DFT results

formula, method, calculated least direct gap [eV]
α-gadolinium molybdate, hybrid DFT (HSE06), 4.70